Calculated properties

Q: What does LDA give for Zr2CO in R3m?
A: The unit cell volume (hexagonal axes, Z = 3) is 147.2 Å³.

Q: What does r²SCAN give for Ru3Zn2Si in No. 164?
A: The unit cell volume (Z = 1) is 78.00 Å³ and the volume per atom is 13.00 Å³.

Q: What does HSEsol give for NaMg2AlTe4 in No. 31?
A: The unit cell volume (16 atoms) is 536.6 Å³.

Q: What does r²SCAN+U give for CeMoO4Br in No. 7?
A: The unit cell volume is 460.9 Å³, the number of atoms in the cell is 28 and the volume per atom is 16.46 Å³.

Task: estimate the PET-MAD-S 1.6 (machine-learned potential) result for Mg2Ge2P3As in No. 5.
Answer: unit cell volume 364.8 Å³, number of atoms in the cell 16 and volume per atom 22.80 Å³

Task: estimate the GGA-PBEsol result for LaRu2P2 in No. 139.
Answer: unit cell volume 170.5 Å³ and number of atoms in the cell 10

Task: estimate the r²SCAN result for CsWO3F in No. 2.
Answer: unit cell volume 222.8 Å³ and number of atoms in the cell 12

Q: What does PET-OMat-S (machine-learned potential) give for 8H-zinc sulphide in No. 186?
A: The unit cell volume (Z = 8) is 323.4 Å³.